Simulation summary

Within SG4, Sc2GeO5 (space group C2/c, No. 15) (-1% uniaxial strain along [010]) is found to have an energy relative to the unstrained cell of 0.779 meV/atom and a uniaxial stress, positive in tension of -1.773 GPa. The (100) surface of Sb3O4Cl (space group P2/c) (ending in half a plane of Cl over Sb, from the bulk band edges) was studied in DFT-r2SCAN, where its surface electron affinity equals 3.65 eV. TiRu2PtAl2 (space group Cmmm, No. 65) was studied in DFT-r2SCAN, where its volume equals 13.9 Å³ per atom. Within DFT-r2SCAN, half-Heusler ZrIrAs (space group F-43m, No. 216) (at 600 K) is found to have a frequency below which heat is carried in 100 nm grains (50%) of 85 cm-1 and a frequency below which heat is carried in 100 nm grains (90%) of 168 cm-1. Within DFT-r2SCAN, Ca3Al2As4 (space group Pnnm) (at 300 K) is found to have a median speed (heat carriers along the best direction) of 2.1 km/s and a median lifetime (heat carriers along the best direction) of 9.1 ps. Within vdW-DF-cx, Y2AuZn (space group Pm, No. 6) is found to have a calculated band gap of 0.00 eV. MnCu2Zn6 (space group C2/m, No. 12) was studied in DFT-r2SCAN, where its electrons per atom (filled shells, Mn 3d) equals 5.8, its band centre from the Fermi level (filled shells, Mn 3d) equals -3.02 eV, its electrons per atom (filled shells, Cu 3d) equals 9.8, its band centre from the Fermi level (filled shells, Cu 3d) equals -3.43 eV, its electrons per atom (filled shells, Zn 3d) equals 10 and its band centre from the Fermi level (filled shells, Zn 3d) equals -7.88 eV. Within r2SCAN+rVV10 with HSE06 band edges, the gadolinium scandate (100)/DyNiSb(110) heterojunction (remark: 4f levels left out) is found to have a valence offset (film less substrate) of -4.26 eV and a conduction offset (film less substrate) of 1.59 eV. Within DFT-r2SCAN, TaCrPd6 (space group P4/mmm, No. 123) is found to have an electrons per atom (filled shells, Ta 5d) of 3.6, a band centre from the Fermi level (filled shells, Ta 5d) of -3.46 eV, an electrons per atom (filled shells, Cr 3d) of 4.8, a band centre from the Fermi level (filled shells, Cr 3d) of -1.42 eV, an electrons per atom (filled shells, Pd 4d) of 9.3 and a band centre from the Fermi level (filled shells, Pd 4d) of -3.12 eV. MnAl2Cl8 (space group C2/c, No. 15) was studied in r2SCAN+U+rVV10, where its formation energy equals -1.72 eV per atom. a gold(100)/tin sesquisulfide (001) stack was studied in r2SCAN+rVV10 with HSE06 band edges (remark: this method failed a lab check: a barrier's change between two metals on one substrate), where its electron barrier equals 0.42 eV and its hole barrier equals 0.80 eV. Within DFT-r2SCAN, Ti6MnTe2 (space group P-62m, No. 189) is found to have a site moments (Mn) of 2.32 μB. The La_i defect in La4SiO8 (space group Pnma, No. 62) (in the growth that favours it most) was studied in r2SCAN with HSE06 band edges (remark: further charges may be stable), where its formation energy with Fermi level at valence band top (charge +4) equals -5.95 eV, its formation energy with Fermi level at valence band top (charge +3) equals -5.67 eV and its formation energy with Fermi level at valence band top (charge +2) equals -1.76 eV. W4C3 (space group R-3m) (on the lattice of V4C3) was studied in MACE-MPA-0 (machine-learned potential), where its bulk modulus equals 730 GPa. Within DFT-r2SCAN, SrLaSn (space group P63/mmc, No. 194) is found to have a mean interband ε2 from 800 to 2500 nm of 14. N-type carriers in LiSi2N3 (space group Cmc21, No. 36) was studied in HSE06 + spin-orbit coupling, where its Seebeck coefficient at 900 K (doping 1e+18 per cm³) equals -764 μV/K, its Seebeck coefficient at 900 K (doping 1e+19 per cm³) equals -566 μV/K, its Seebeck coefficient at 900 K (doping 1e+20 per cm³) equals -373 μV/K and its Seebeck coefficient at 900 K (doping 1e+21 per cm³) equals -198 μV/K. KEuIrH6 (space group F-43m, No. 216) was studied in DFT-r2SCAN, where its volume equals 12.6 Å³ per atom. TmMgInBr6 (space group P-31c) was studied in r2SCAN+rVV10 shifted to the HSE06 gap, where its refractive index at 589 nm (across c) equals 2.01 and its refractive index at 589 nm (along c) equals 2.02. La4NiZn3 (space group P4/mmm) was studied in DFT-r2SCAN, where its unscreened plasma energy of free electrons equals 3.93 eV, its least unscreened plasma energy over polarisations equals 3.08 eV, its lowest plasmon equals 11.83 eV, its plasmonic quality −ε1/ε2 at 633 nm equals 0.15, its sunlight absorbed by an opaque piece equals 38 % and its daylight through a 10 nm film equals 21 %. Zr6CuGa (space group Pm-3, No. 200) was studied in DFT-r2SCAN, where its formation energy equals -0.18 eV per atom. Within DFT-r2SCAN, La2O2Te (lanthanum oxytelluride) (space group P63/mmc, No. 194) is found to have a mean Bader basin volume (La) of 20.5 Å³, a mean Bader basin volume (O) of 16.1 Å³ and a mean Bader basin volume (Te) of 40.4 Å³. Within r2SCAN+rVV10, Ni2AsS2 (space group P63/mmc, No. 194) is found to have a layer strain when freed of -0.3 %, a layer spacing in the crystal of 7.13 Å and a shortest contact between layers of 3.25 Å. Within r2SCAN+rVV10 with HSE06 band edges, the bismuth ferrite (11-20)/calcium fluoride (110) heterojunction is found to have a valence offset (film less substrate) of 3.18 eV and a conduction offset (film less substrate) of -2.93 eV. La2RhAuZn (space group P21/m, No. 11) was studied in DFT-r2SCAN, where its unscreened plasma energy of free electrons equals 2.93 eV, its least unscreened plasma energy over polarisations equals 2.34 eV, its lowest plasmon equals 11.72 eV, its plasmonic quality −ε1/ε2 at 633 nm equals 0.11, its sunlight absorbed by an opaque piece equals 42 % and its daylight through a 10 nm film equals 29 %.